O2Te (P-1, no. 2) | r2SCAN meta-GGA | single-crystal elastic constant C11: 32.8 GPa | single-crystal elastic constant C12: 18.0 GPa | single-crystal elastic constant C13: 26.2 GPa | single-crystal elastic constant C22: 62.6 GPa | single-crystal elastic constant C23: 14.3 GPa | single-crystal elastic constant C33: 66.8 GPa
O2SbV (C2/m, no. 12) | r2SCAN+U | single-crystal elastic constant C11: 239 GPa | single-crystal elastic constant C12: 89.4 GPa | single-crystal elastic constant C13: 70.5 GPa | single-crystal elastic constant C22: 254 GPa | single-crystal elastic constant C23: 65.7 GPa | single-crystal elastic constant C33: 334 GPa
LuPd2Si (Pnma, no. 62) | r2SCAN meta-GGA | single-crystal elastic constant C44: 50.9 GPa | single-crystal elastic constant C55: 66.1 GPa | single-crystal elastic constant C66: 63.4 GPa
L21 Au2InSm | r2SCAN meta-GGA | single-crystal elastic constant C11: 118 GPa | single-crystal elastic constant C12: 87.3 GPa | single-crystal elastic constant C44: 27.2 GPa